First-principles data

| Compound | Space group | Case | Theory | Remark | Result |
|---|---|---|---|---|---|
| MgSrO2 | Pnma, #62 | electron transport | HSE06 + SOC | - | absolute Seebeck coefficient S(T = 900 K) at doping level N = 1e+18 cm⁻³ -511 uV/K; absolute Seebeck coefficient S(T = 900 K) at doping level N = 1e+19 cm⁻³ -315 uV/K; absolute Seebeck coefficient S(T = 900 K) at doping level N = 1e+20 cm⁻³ -139 uV/K |
| In2Sr3P4 | Pnnm, #58 | electron transport | HSE06 + SOC | - | absolute Seebeck coefficient S(T = 900 K) at doping level N = 1e+18 cm⁻³ -548 uV/K; absolute Seebeck coefficient S(T = 900 K) at doping level N = 1e+19 cm⁻³ -357 uV/K; absolute Seebeck coefficient S(T = 900 K) at doping level N = 1e+20 cm⁻³ -196 uV/K |
| MoV2O8 | Cmm2, #35 | hole transport | HSE06 + SOC | - | absolute Seebeck coefficient S(T = 900 K) at doping level N = 1e+18 cm⁻³ 770 uV/K; absolute Seebeck coefficient S(T = 900 K) at doping level N = 1e+19 cm⁻³ 572 uV/K; absolute Seebeck coefficient S(T = 900 K) at doping level N = 1e+20 cm⁻³ 374 uV/K; absolute Seebeck coefficient S(T = 900 K) at doping level N = 1e+21 cm⁻³ 180 uV/K |
| Ba2LaBiO6 | C2/m | holes | r2SCAN + SOC | - | absolute Seebeck coefficient S(T = 900 K) at doping level N = 1e+18 cm⁻³ 868 uV/K; absolute Seebeck coefficient S(T = 900 K) at doping level N = 1e+19 cm⁻³ 670 uV/K; absolute Seebeck coefficient S(T = 900 K) at doping level N = 1e+20 cm⁻³ 472 uV/K; absolute Seebeck coefficient S(T = 900 K) at doping level N = 1e+21 cm⁻³ 277 uV/K |
| Mg9Si5 | P63/m, #176 | hole transport | r2SCAN + SOC | The undoped crystal's own electrons and holes change the coefficient by 10 μV/K or more up to 10¹⁹ per cm³ at 300 K, up to 10¹⁹ at 600 K and up to 10²⁰ at 900 K, and the second set's often at heavier doping and lower temperature too. Those values, of which some even have their sign reversed, hang on the gap, and on giving electrons and holes the same relaxation time. r2SCAN usually makes a gap too narrow. HSE06 gives these bands a gap of 0.17 eV | absolute Seebeck coefficient S(T = 900 K) at doping level N = 1e+18 cm⁻³ -21 uV/K; absolute Seebeck coefficient S(T = 900 K) at doping level N = 1e+20 cm⁻³ 142 uV/K; absolute Seebeck coefficient S(T = 900 K) at doping level N = 1e+21 cm⁻³ 103 uV/K |
| NiTm2As2 | P63/mmc, #194 | electron transport | r2SCAN + SOC | The undoped crystal's own electrons and holes change the coefficient by 10 μV/K or more up to 10²¹ per cm³ at 300 K, up to 10²¹ at 600 K and up to 10²¹ at 900 K, and the second set's often at heavier doping and lower temperature too. Those values hang on the overlap, and on giving electrons and holes the same relaxation time. r2SCAN can close a real gap. In the DFT code and without spin-orbit coupling, HSE06 gives these bands no gap | absolute Seebeck coefficient S(T = 900 K) at doping level N = 1e+18 cm⁻³ -25 uV/K; absolute Seebeck coefficient S(T = 900 K) at doping level N = 1e+19 cm⁻³ -26 uV/K; absolute Seebeck coefficient S(T = 900 K) at doping level N = 1e+20 cm⁻³ -27 uV/K; absolute Seebeck coefficient S(T = 900 K) at doping level N = 1e+21 cm⁻³ -36 uV/K |
| Ti2ReB2 | P4/mbm | electrons | HSE06 + SOC | - | absolute Seebeck coefficient S(T = 900 K) at doping level N = 1e+18 cm⁻³ 16 uV/K; absolute Seebeck coefficient S(T = 900 K) at doping level N = 1e+19 cm⁻³ 16 uV/K; absolute Seebeck coefficient S(T = 900 K) at doping level N = 1e+20 cm⁻³ 16 uV/K; absolute Seebeck coefficient S(T = 900 K) at doping level N = 1e+21 cm⁻³ 14 uV/K |
| BeZnSi2N4 | I-4, #82 | electron transport | r2SCAN + SOC | - | absolute Seebeck coefficient S(T = 900 K) at doping level N = 1e+18 cm⁻³ -539 uV/K; absolute Seebeck coefficient S(T = 900 K) at doping level N = 1e+19 cm⁻³ -342 uV/K; absolute Seebeck coefficient S(T = 900 K) at doping level N = 1e+20 cm⁻³ -163 uV/K |
| TlSe-type In0.5Ga0.5Se | I4/mcm, #140 | electron transport | r2SCAN + SOC | The undoped crystal's own electrons and holes change the coefficient by 10 μV/K or more up to 10¹⁹ per cm³ at 300 K, up to 10²⁰ at 600 K and up to 10²⁰ at 900 K, and the second set's often at heavier doping and lower temperature too. Those values, of which some even have their sign reversed, hang on the overlap, and on giving electrons and holes the same relaxation time. r2SCAN can close a real gap. HSE06 gives these bands a gap of 0.10 eV | absolute Seebeck coefficient S(T = 900 K) at doping level N = 1e+18 cm⁻³ 1 uV/K; absolute Seebeck coefficient S(T = 900 K) at doping level N = 1e+19 cm⁻³ -7 uV/K; absolute Seebeck coefficient S(T = 900 K) at doping level N = 1e+20 cm⁻³ -74 uV/K |
| ordered Hf0.5Zr0.5O2 | P-4m2, #115 | hole transport | HSE06 + SOC | - | absolute Seebeck coefficient S(T = 900 K) at doping level N = 1e+18 cm⁻³ 906 uV/K; absolute Seebeck coefficient S(T = 900 K) at doping level N = 1e+19 cm⁻³ 708 uV/K; absolute Seebeck coefficient S(T = 900 K) at doping level N = 1e+20 cm⁻³ 509 uV/K; absolute Seebeck coefficient S(T = 900 K) at doping level N = 1e+21 cm⁻³ 312 uV/K |
| Ba4As2S | I-42d, #122 | electron transport | r2SCAN + SOC | - | absolute Seebeck coefficient S(T = 900 K) at doping level N = 1e+18 cm⁻³ -655 uV/K; absolute Seebeck coefficient S(T = 900 K) at doping level N = 1e+19 cm⁻³ -458 uV/K; absolute Seebeck coefficient S(T = 900 K) at doping level N = 1e+20 cm⁻³ -265 uV/K; absolute Seebeck coefficient S(T = 900 K) at doping level N = 1e+21 cm⁻³ -105 uV/K |
| Ba7Bi4O | C2/m | holes | HSE06 + SOC | - | absolute Seebeck coefficient S(T = 900 K) at doping level N = 1e+18 cm⁻³ 136 uV/K; absolute Seebeck coefficient S(T = 900 K) at doping level N = 1e+19 cm⁻³ 503 uV/K; absolute Seebeck coefficient S(T = 900 K) at doping level N = 1e+20 cm⁻³ 315 uV/K; absolute Seebeck coefficient S(T = 900 K) at doping level N = 1e+21 cm⁻³ 112 uV/K |
| Zr4O5N2 | I4cm, #108 | hole transport | HSE06 + SOC | - | absolute Seebeck coefficient S(T = 900 K) at doping level N = 1e+18 cm⁻³ 755 uV/K; absolute Seebeck coefficient S(T = 900 K) at doping level N = 1e+19 cm⁻³ 557 uV/K; absolute Seebeck coefficient S(T = 900 K) at doping level N = 1e+20 cm⁻³ 358 uV/K; absolute Seebeck coefficient S(T = 900 K) at doping level N = 1e+21 cm⁻³ 156 uV/K |
| MgAs4 | P41212, #92 | electron transport | r2SCAN + SOC | The undoped crystal's own electrons and holes change the coefficient by 10 μV/K or more up to 10¹⁸ per cm³ at 900 K, and the second set's often at heavier doping and lower temperature too. Those values hang on the gap, and on giving electrons and holes the same relaxation time. r2SCAN usually makes a gap too narrow. HSE06 gives these bands a gap of 1.45 eV | absolute Seebeck coefficient S(T = 900 K) at doping level N = 1e+18 cm⁻³ -618 uV/K; absolute Seebeck coefficient S(T = 900 K) at doping level N = 1e+19 cm⁻³ -518 uV/K; absolute Seebeck coefficient S(T = 900 K) at doping level N = 1e+20 cm⁻³ -322 uV/K; absolute Seebeck coefficient S(T = 900 K) at doping level N = 1e+21 cm⁻³ -145 uV/K |
| YBO3 | Cmcm | holes | r2SCAN + SOC | - | absolute Seebeck coefficient S(T = 900 K) at doping level N = 1e+18 cm⁻³ 805 uV/K; absolute Seebeck coefficient S(T = 900 K) at doping level N = 1e+19 cm⁻³ 607 uV/K; absolute Seebeck coefficient S(T = 900 K) at doping level N = 1e+20 cm⁻³ 408 uV/K; absolute Seebeck coefficient S(T = 900 K) at doping level N = 1e+21 cm⁻³ 209 uV/K |
| Cd5TeSe4 | P3m1 | electrons | HSE06 + SOC | - | absolute Seebeck coefficient S(T = 900 K) at doping level N = 1e+18 cm⁻³ -323 uV/K; absolute Seebeck coefficient S(T = 900 K) at doping level N = 1e+19 cm⁻³ -170 uV/K; absolute Seebeck coefficient S(T = 900 K) at doping level N = 1e+20 cm⁻³ -67 uV/K |
| SbO(PO4) | C2/c | electrons | HSE06 + SOC | - | absolute Seebeck coefficient S(T = 900 K) at doping level N = 1e+18 cm⁻³ -576 uV/K; absolute Seebeck coefficient S(T = 900 K) at doping level N = 1e+19 cm⁻³ -379 uV/K; absolute Seebeck coefficient S(T = 900 K) at doping level N = 1e+20 cm⁻³ -192 uV/K; absolute Seebeck coefficient S(T = 900 K) at doping level N = 1e+21 cm⁻³ -62 uV/K |
| LiCa2C3H | P4/mbm, #127 | hole transport | HSE06 + SOC | - | absolute Seebeck coefficient S(T = 900 K) at doping level N = 1e+18 cm⁻³ 544 uV/K; absolute Seebeck coefficient S(T = 900 K) at doping level N = 1e+19 cm⁻³ 348 uV/K; absolute Seebeck coefficient S(T = 900 K) at doping level N = 1e+20 cm⁻³ 172 uV/K; absolute Seebeck coefficient S(T = 900 K) at doping level N = 1e+21 cm⁻³ 94 uV/K |
| Ga3PTe3 | Cm, #8 | hole transport | r2SCAN + SOC | The undoped crystal's own electrons and holes change the coefficient by 10 μV/K or more up to 10¹⁹ per cm³ at 300 K, up to 10²⁰ at 600 K and up to 10²⁰ at 900 K, and the second set's often at heavier doping and lower temperature too. Those values, of which some even have their sign reversed, hang on the gap, and on giving electrons and holes the same relaxation time. r2SCAN usually makes a gap too narrow. HSE06 gives these bands a gap of 0.38 eV | absolute Seebeck coefficient S(T = 900 K) at doping level N = 1e+18 cm⁻³ -86 uV/K; absolute Seebeck coefficient S(T = 900 K) at doping level N = 1e+19 cm⁻³ -67 uV/K; absolute Seebeck coefficient S(T = 900 K) at doping level N = 1e+20 cm⁻³ 98 uV/K; absolute Seebeck coefficient S(T = 900 K) at doping level N = 1e+21 cm⁻³ 68 uV/K |
| SiO2 | Cc, #9 | hole transport | r2SCAN + SOC | - | absolute Seebeck coefficient S(T = 900 K) at doping level N = 1e+18 cm⁻³ 828 uV/K; absolute Seebeck coefficient S(T = 900 K) at doping level N = 1e+19 cm⁻³ 630 uV/K; absolute Seebeck coefficient S(T = 900 K) at doping level N = 1e+20 cm⁻³ 431 uV/K; absolute Seebeck coefficient S(T = 900 K) at doping level N = 1e+21 cm⁻³ 232 uV/K |
| Bi2Pd4Zr3Sb2 | I-42m, #121 | hole transport | HSE06 + SOC | - | absolute Seebeck coefficient S(T = 900 K) at doping level N = 1e+18 cm⁻³ 114 uV/K; absolute Seebeck coefficient S(T = 900 K) at doping level N = 1e+19 cm⁻³ 490 uV/K; absolute Seebeck coefficient S(T = 900 K) at doping level N = 1e+20 cm⁻³ 327 uV/K; absolute Seebeck coefficient S(T = 900 K) at doping level N = 1e+21 cm⁻³ 145 uV/K |
| ordered LiTa0.75Nb0.25O3 | R3, #146 | electron transport | HSE06 + SOC | - | absolute Seebeck coefficient S(T = 900 K) at doping level N = 1e+18 cm⁻³ -806 uV/K; absolute Seebeck coefficient S(T = 900 K) at doping level N = 1e+19 cm⁻³ -608 uV/K; absolute Seebeck coefficient S(T = 900 K) at doping level N = 1e+20 cm⁻³ -409 uV/K; absolute Seebeck coefficient S(T = 900 K) at doping level N = 1e+21 cm⁻³ -210 uV/K |
| WMg3O6 | P21/c, #14 | electron transport | HSE06 + SOC | - | absolute Seebeck coefficient S(T = 900 K) at doping level N = 1e+18 cm⁻³ -778 uV/K; absolute Seebeck coefficient S(T = 900 K) at doping level N = 1e+19 cm⁻³ -580 uV/K; absolute Seebeck coefficient S(T = 900 K) at doping level N = 1e+20 cm⁻³ -382 uV/K; absolute Seebeck coefficient S(T = 900 K) at doping level N = 1e+21 cm⁻³ -188 uV/K |
| Ni3K2S4 | Fddd, #70 | electron transport | HSE06 + SOC | - | absolute Seebeck coefficient S(T = 900 K) at doping level N = 1e+18 cm⁻³ -763 uV/K; absolute Seebeck coefficient S(T = 900 K) at doping level N = 1e+19 cm⁻³ -564 uV/K; absolute Seebeck coefficient S(T = 900 K) at doping level N = 1e+20 cm⁻³ -366 uV/K; absolute Seebeck coefficient S(T = 900 K) at doping level N = 1e+21 cm⁻³ -167 uV/K |
| Ba2CaB6O12 | R-3 | electrons | r2SCAN + SOC | - | absolute Seebeck coefficient S(T = 900 K) at doping level N = 1e+18 cm⁻³ -566 uV/K; absolute Seebeck coefficient S(T = 900 K) at doping level N = 1e+19 cm⁻³ -369 uV/K; absolute Seebeck coefficient S(T = 900 K) at doping level N = 1e+20 cm⁻³ -182 uV/K; absolute Seebeck coefficient S(T = 900 K) at doping level N = 1e+21 cm⁻³ -46 uV/K |
| CdAg2O4 | I41/amd, #141 | electron transport | HSE06 + SOC | - | absolute Seebeck coefficient S(T = 900 K) at doping level N = 1e+18 cm⁻³ -747 uV/K; absolute Seebeck coefficient S(T = 900 K) at doping level N = 1e+19 cm⁻³ -549 uV/K; absolute Seebeck coefficient S(T = 900 K) at doping level N = 1e+20 cm⁻³ -351 uV/K; absolute Seebeck coefficient S(T = 900 K) at doping level N = 1e+21 cm⁻³ -159 uV/K |
| TlPd3H | Pm-3m, #221 | hole transport | r2SCAN + SOC | The undoped crystal's own electrons and holes change the coefficient by 10 μV/K or more up to 10²¹ per cm³ at 300 K, up to 10²¹ at 600 K and up to 10²¹ at 900 K, and the second set's often at heavier doping and lower temperature too. Those values hang on the overlap, and on giving electrons and holes the same relaxation time. r2SCAN can close a real gap. HSE06 gives these bands no gap | absolute Seebeck coefficient S(T = 900 K) at doping level N = 1e+18 cm⁻³ 23 uV/K; absolute Seebeck coefficient S(T = 900 K) at doping level N = 1e+19 cm⁻³ 23 uV/K; absolute Seebeck coefficient S(T = 900 K) at doping level N = 1e+20 cm⁻³ 23 uV/K; absolute Seebeck coefficient S(T = 900 K) at doping level N = 1e+21 cm⁻³ 23 uV/K |
| GaF2 | C2/c | holes | r2SCAN + SOC | - | absolute Seebeck coefficient S(T = 900 K) at doping level N = 1e+18 cm⁻³ 732 uV/K; absolute Seebeck coefficient S(T = 900 K) at doping level N = 1e+19 cm⁻³ 534 uV/K; absolute Seebeck coefficient S(T = 900 K) at doping level N = 1e+20 cm⁻³ 336 uV/K; absolute Seebeck coefficient S(T = 900 K) at doping level N = 1e+21 cm⁻³ 145 uV/K |
| MgCu2SiSe4 | I-42m, #121 | electron transport | HSE06 + SOC | - | absolute Seebeck coefficient S(T = 900 K) at doping level N = 1e+18 cm⁻³ -425 uV/K; absolute Seebeck coefficient S(T = 900 K) at doping level N = 1e+19 cm⁻³ -236 uV/K; absolute Seebeck coefficient S(T = 900 K) at doping level N = 1e+20 cm⁻³ -109 uV/K |
| RbSbBrF3 | P-1, #2 | electron transport | HSE06 + SOC | - | absolute Seebeck coefficient S(T = 900 K) at doping level N = 1e+18 cm⁻³ -664 uV/K; absolute Seebeck coefficient S(T = 900 K) at doping level N = 1e+19 cm⁻³ -466 uV/K; absolute Seebeck coefficient S(T = 900 K) at doping level N = 1e+20 cm⁻³ -273 uV/K; absolute Seebeck coefficient S(T = 900 K) at doping level N = 1e+21 cm⁻³ -103 uV/K |
| Cd(CH4N2S)2(SCN)2·2H2O | P-1, #2 | electron transport | r2SCAN + SOC | - | absolute Seebeck coefficient S(T = 900 K) at doping level N = 1e+18 cm⁻³ -737 uV/K; absolute Seebeck coefficient S(T = 900 K) at doping level N = 1e+19 cm⁻³ -539 uV/K; absolute Seebeck coefficient S(T = 900 K) at doping level N = 1e+20 cm⁻³ -340 uV/K; absolute Seebeck coefficient S(T = 900 K) at doping level N = 1e+21 cm⁻³ -134 uV/K |
| Na2Sb2C2O4F6 | C2/c, #15 | electron transport | r2SCAN + SOC | The electrons are so heavy that they may hop rather than move in bands, which the calculation assumes | absolute Seebeck coefficient S(T = 900 K) at doping level N = 1e+18 cm⁻³ -768 uV/K; absolute Seebeck coefficient S(T = 900 K) at doping level N = 1e+19 cm⁻³ -570 uV/K; absolute Seebeck coefficient S(T = 900 K) at doping level N = 1e+20 cm⁻³ -371 uV/K; absolute Seebeck coefficient S(T = 900 K) at doping level N = 1e+21 cm⁻³ -168 uV/K |